DFT results

Q: What does PBEsol give for ZrSc$_3$ (Cmmm, orthorhombic)?
A: The lowest Γ-point phonon frequency excluding acoustic modes (imaginary reported as negative) is 94.44 cm⁻¹, the dimensionless electron–phonon coupling λ$_{el}$-ph is 0.687 and the electronic mean free path ℓ at 300 K is 1.860 nm.